DFT results

According to PBE, ZrNbMn [Imma] has a magnetic moment per formula unit of 0.26 μB.

At the r2SCAN+rVV10 level, PbSe6Br2 [C2/m, No. 12] shows a total magnetic moment per formula unit of 0.00 μB.

According to LAK, CrCsSO6 [P312, No. 149] (remark: another spin order may be lower) has a magnetic moment of 1.00 μB per formula unit.

At the PBEsol level, CoFe15 [Pm-3m, No. 221] shows a magnetic moment per formula unit of 34.42 μB.

At the r2SCAN+U level, TlFeP2O8 [C2/m, No. 12] shows a total spin moment of 0.00 μB per formula unit.

At the r2SCAN level, Pt9V2Sc [P4/mmm, No. 123] shows a total spin moment per formula unit of 2.45 μB.

At the r2SCAN level, SnTi4N3 [P63/mmc, No. 194] shows a magnetic moment per formula unit of 0.00 μB.

According to r2SCAN+rVV10, IrPbCl6 [P-1, No. 2] has a net magnetic moment of 0.00 μB/formula unit.

At the r2SCAN level, V2CuSn [P4/mmm] shows a magnetic moment of 0.00 μB per formula unit.

At the r2SCAN+rVV10 level, SnK2I4 [C2/m, No. 12] shows a total magnetic moment per formula unit of 0.00 μB.

According to r2SCAN+U, CoCuF7 [Imma, No. 74] has a magnetic moment per formula unit of 0.00 μB.

At the r2SCAN+rVV10 level, In2Ti3Cl8 [R3m] shows a total magnetic moment per formula unit of 0.00 μB.

At the r2SCAN level, Pt6Ni5Ge [Immm, No. 71] shows a total magnetic moment per formula unit of 5.84 μB.

According to PBE+U, MgNi2O4 [I41/amd] has a total spin moment of 2.00 μB/formula unit.

At the r2SCAN level, Pd2PtCuHg2 [P3m1] shows a magnetic moment per formula unit of 0.00 μB.

According to r2SCAN, Y3Se4 [Cmmm, No. 65] has a magnetic moment per formula unit of 0.00 μB.

At the r2SCAN+U level, Mo2Fe4O9 [P-1, No. 2] shows a magnetic moment of 4.00 μB per formula unit.

According to r2SCAN, β-UCdO4 has a magnetic moment of 0.00 μB/formula unit.

At the r2SCAN+rVV10 level, BaAc2Te3S3 [Pmmn] shows a total spin moment of 0.00 μB/formula unit.

According to r2SCAN, Ca2CoH6 [Fm-3m] has a total magnetic moment per formula unit of 0.00 μB.

At the r2SCAN level, TiCrNaO4 [Pmc21, No. 26] shows a total spin moment per formula unit of 0.00 μB.

According to HSE06, VZrSi2O7 [C2, No. 5] (remark: other calculations of this phase find no net moment) has a magnetic moment of 3.00 μB/formula unit.

At the OFR2 level, AlRuSr2Se6 [Fm-3m, No. 225] (remark: another spin order may be lower) shows a magnetic moment of 2.13 μB per formula unit.

At the r2SCAN level, SnMnPd2 [Fm-3m, No. 225] shows a total magnetic moment per formula unit of 4.38 μB.

At the r2SCAN level, VTi3N4 [Pm-3m, No. 221] shows a total spin moment of 0.00 μB per formula unit.

According to r2SCAN+U+rVV10, Nb3MoO8 [Cm] has a net magnetic moment of 0.00 μB/formula unit.

At the r2SCAN level, GaNi3 [Pm-3m, No. 221] shows a magnetic moment per formula unit of 0.92 μB.

According to r2SCANh, ZnMg2N2 [P63/mmc, No. 194] has a total spin moment of 0.00 μB per formula unit.

At the r2SCAN level, Tc4Ti6Sr15O35 [Immm, No. 71] shows a magnetic moment per formula unit of 0.00 μB.

According to r2SCAN+rVV10, K2C2O4·H2O [C2/c, No. 15] has a net moment per formula unit of 0.00 μB.

According to r2SCAN, MoVSeTe3 [P3m1, No. 156] (remark: another spin order may be lower) has a net moment of 0.99 μB/formula unit.

According to r2SCAN, SrNaAs [P-62m, No. 189] has a net magnetic moment per formula unit of 0.00 μB.